{"compound": "AgGaP2Se4S2", "space_group": "C2", "method": "LDA", "conventional cell volume [Å³]": 426.5, "number of atoms in the cell": 20}
{"compound": "ThSeS", "space_group": "P21/c", "method": "r2SCAN+rVV10", "unit cell volume (12 atoms) [Å³]": 338.6}
{"compound": "U5Mo10B24", "space_group": "Pmmn", "method": "r²SCAN", "volume of the conventional unit cell [Å³]": 819.0, "number of atoms in the cell": 78, "volume per atom [Å³]": 10.50}
{"compound": "Ni2PdSb4", "space_group": "C2/m", "method": "WC", "unit cell volume (Z = 2) [Å³]": 276.7, "volume per atom [Å³]": 19.76}
{"compound": "Lu2GeO5", "space_group": "P21/c", "method": "r²SCAN", "unit cell volume [Å³]": 410.2, "number of atoms in the cell": 32}
{"compound": "CaHfO2", "space_group": "R3m", "method": "MACE-MPA-0 (machine-learned potential)", "unit cell volume (hexagonal axes) [Å³]": 201.5, "number of atoms in the cell": 12}
{"compound": "InAl2P2As", "space_group": "I-4m2", "method": "r²SCAN", "volume of the conventional unit cell [Å³]": 275.5, "number of atoms in the cell": 12}
{"compound": "Ba2BiIrO6", "space_group": "R-3", "method": "r²SCAN", "unit cell volume (hexagonal axes) [Å³]": 459.0, "number of atoms in the cell": 30}
{"compound": "CuMg2(PO4)2", "space_group": "P-1", "method": "r²SCAN", "unit cell volume [Å³]": 143.4, "number of formula units Z": 1, "volume per atom [Å³]": 11.03}
{"compound": "Sn7GeAs8Se8", "space_group": "P2", "method": "PET-OMat-S+D3(BJ) (machine-learned potential)", "unit cell volume [Å³]": 670.0, "number of formula units Z": 1}
{"compound": "ScHfTi4", "space_group": "P-6", "method": "r2SCAN+SOC", "unit cell volume (6 atoms) [Å³]": 114.8, "volume per atom [Å³]": 19.13}
{"compound": "SmNbO4", "space_group": "C2/c", "method": "r²SCAN", "conventional cell volume (24 atoms) [Å³]": 310.6, "volume per atom [Å³]": 12.94}
{"compound": "Mn2Pd9Tl", "space_group": "P4/mmm", "method": "r²SCAN", "volume of the unit cell [Å³]": 185.0, "number of formula units Z": 1, "volume per atom [Å³]": 15.42}
{"compound": "AlTiMo3N6", "space_group": "P6322", "method": "PBEsol", "unit cell volume [Å³]": 215.2, "number of atoms in the cell": 22}
{"compound": "La2Pt3CuSi4", "space_group": "P-4m2", "method": "r²SCAN", "unit cell volume (Z = 1) [Å³]": 180.7}
{"compound": "MoNiSiGe", "space_group": "Pmm2", "method": "PET-OMat-S (machine-learned potential)", "cell volume (12 atoms) [Å³]": 162.5}
{"compound": "HoB2", "space_group": "P6/mmm", "method": "r²SCAN", "volume of the unit cell (Z = 1) [Å³]": 35.70}
{"compound": "ZnSnO3 (zinc tin trioxide)", "space_group": "C2/m", "method": "PBE", "unit cell volume [Å³]": 255.8, "number of atoms in the cell": 20}
{"compound": "HfSi (hafnium monosilicide)", "space_group": "F-43m", "method": "SevenNet-l3i5 (machine-learned potential)", "conventional cell volume [Å³]": 227.2, "number of atoms in the cell": 8}
{"compound": "Li3Sr2Sn5", "space_group": "Ibam", "method": "r²SCAN", "conventional cell volume [Å³]": 1041, "number of formula units Z": 4, "volume per atom [Å³]": 26.03}
{"compound": "CsYCdTe3", "space_group": "Cmcm", "method": "r2SCAN+rVV10", "cell volume [Å³]": 886.8, "number of formula units Z": 4}
{"compound": "RbKF2", "space_group": "R-3m", "method": "r²SCAN", "unit cell volume (hexagonal axes, 12 atoms) [Å³]": 246.4}
{"compound": "Sc2Pt9In", "space_group": "P4/mmm", "method": "r²SCAN", "unit cell volume (12 atoms) [Å³]": 190.7}
{"compound": "Ru2Ge3", "space_group": "Pbcn", "method": "r²SCAN", "unit-cell volume (40 atoms) [Å³]": 607.2}
{"compound": "Li3YSb2", "space_group": "P-3m1", "method": "HSE06", "volume of the unit cell [Å³]": 126.6, "number of atoms in the cell": 6}
{"compound": "IrN2 (iridium dinitride)", "space_group": "Pnnm", "method": "r²SCAN", "cell volume (6 atoms) [Å³]": 55.43, "volume per atom [Å³]": 9.238}
{"compound": "BaVIr5P2", "space_group": "P4/mmm", "method": "PBE", "unit-cell volume (9 atoms) [Å³]": 156.1, "volume per atom [Å³]": 17.34}
{"compound": "Hg3MgSeTe3", "space_group": "Pmm2", "method": "r²SCAN", "volume of the unit cell (8 atoms) [Å³]": 268.1}
{"compound": "HfVGe2", "space_group": "Imm2", "method": "HSE03", "remark": "doubtful: it relaxed to a cell whose proportions differ from the given one's by over 8%", "cell volume [Å³]": 141.7, "number of formula units Z": 2}
{"compound": "ZnTaNbSb3", "space_group": "I212121", "method": "PET-OMat-S (machine-learned potential)", "volume of the unit cell [Å³]": 491.8, "number of atoms in the cell": 24}
{"compound": "NaPrPb", "space_group": "Pnma", "method": "r²SCAN", "conventional cell volume (12 atoms) [Å³]": 370.0}
{"compound": "sulvanite-type copper tantalum sulfide", "space_group": "P-43m", "method": "TPSS", "cell volume V (Z = 1) [Å³]": 169.9}